Computed values

According to HSE06, Rb5KAsBi in P3m1 has a volume of the conventional unit cell (Z = 1) of 376.9 Å³. According to r2SCAN+rVV10, Eu₂SBr₂ in P3̄m1 has a cell volume (Z = 1) of 152.9 Å³. According to LDA, Ni₂CuPb in I4/mmm has a volume of the conventional unit cell of 104.3 Å³, a number of atoms in the cell of 8 and a volume per atom of 13.04 Å³. At the Stillinger-Weber (force field) level, Zn₄Se₃Te in P3m1 shows a unit cell volume of 194.4 Å³, a number of atoms in the cell of 8 and a volume per atom of 24.29 Å³. According to SCAN, Au2As in Fm-3m has a conventional cell volume (Z = 4) of 237.7 Å³. At the r2SCANh level, Be₈Cd₈Ge₁₆SbP₃₁ in P1 shows a volume of the unit cell of 1280 Å³, a number of formula units Z of 1 and a volume per atom of 20.00 Å³. According to r²SCAN, Y₂₇CuB₅₃ in P6̄m2 has a conventional cell volume of 993.1 Å³ and a number of atoms in the cell of 81. At the rev-vdW-DF2 level, PtTa₂Te₆ in C2/m shows a unit cell volume of 487.4 Å³ and a number of formula units Z of 2. At the AM05 level, AlGa₂As₂Sb in P1 shows a unit cell volume (Z = 2) of 301.0 Å³. At the r²SCAN level, CeTb₃Se₆ in R3 shows a volume of the unit cell (hexagonal axes, Z = 3) of 898.2 Å³. According to EAM (force field), gold in Fm3̄m has a volume of the conventional unit cell (4 atoms) of 71.62 Å³. According to EAM (force field), Mo₄Al₃ in Fmmm (remark: doubtful: it relaxed to a cell whose proportions differ from the given one's by over 8%) has a unit cell volume of 466.9 Å³, a number of atoms in the cell of 28 and a volume per atom of 16.67 Å³. According to PBE, titanium dioxide in P3₂21 has a unit cell volume of 181.4 Å³ and a number of atoms in the cell of 9. According to PBEsol, Ba₃Sr₃Mg₃ZnHg₂N₃ in Pmmm has a volume of the unit cell of 379.4 Å³ and a number of formula units Z of 1. According to r²SCAN, inverse Heusler Fe₂CoGe has a conventional cell volume (16 atoms) of 184.6 Å³. At the r²SCAN level, Dy₃PdIn₅ in P6̄2m shows a unit cell volume of 220.5 Å³ and a number of atoms in the cell of 9. According to HSE06, La₂Ni₂Sn in Immm has a unit cell volume (10 atoms) of 221.5 Å³. At the r²SCAN level, Zr₂AgNi₃In₂ in P4̄m2 shows a unit-cell volume (Z = 1) of 131.1 Å³. At the r2SCAN+rVV10 level, Pb₁₃Bi₁₀Te₁₅ in Cm shows a unit cell volume (Z = 2) of 2617 Å³. At the SCAN level, TaNbC₂ in Pmm2 shows a unit cell volume of 45.78 Å³ and a number of formula units Z of 1. According to r²SCAN, TiRhBe₂ in Fm3̄m has a volume of the conventional unit cell (16 atoms) of 180.8 Å³ and a volume per atom of 11.30 Å³. According to PBEsol, Nb6AlAu in Pm-3 has a unit cell volume of 137.4 Å³ and a number of formula units Z of 1. According to Stillinger-Weber (force field), Hg2Cd3S4Se in R3m has a cell volume V (hexagonal axes) of 765.6 Å³, a number of formula units Z of 3 and a volume per atom of 25.52 Å³. According to PBE, SrMg3O4 in Pm-3m has a unit cell volume (8 atoms) of 99.48 Å³. According to r²SCAN, InGaAl5P7 in R3m has a unit cell volume (hexagonal axes, Z = 3) of 890.7 Å³. At the PET-OMat-S (machine-learned potential) level, Y2Sc2Al3N7 in R-3m shows a unit-cell volume (hexagonal axes) of 465.9 Å³, a number of atoms in the cell of 42 and a volume per atom of 11.09 Å³. At the r²SCAN level, Cu6Hf2ZrAs6 in P-31m shows a volume of the unit cell of 254.8 Å³ and a number of formula units Z of 1. According to optB88-vdW, LiPdSi₂ in Cmcm has a cell volume V of 266.4 Å³ and a number of atoms in the cell of 16. At the PET-OMat-S (machine-learned potential) level, HgZn₇S₆Se₂ in P3m1 shows a unit cell volume (16 atoms) of 349.1 Å³ and a volume per atom of 21.82 Å³. At the PBE level, Mn₂SeSO₈ in Amm2 shows a cell volume V (Z = 2) of 317.6 Å³. According to r²SCAN, Pd₂SnSi in Pmn2₁ has a unit cell volume (8 atoms) of 136.7 Å³ and a volume per atom of 17.09 Å³. According to r²SCAN, Lu₂B₄O₉ in P1̄ has a unit cell volume of 267.9 Å³ and a number of formula units Z of 2.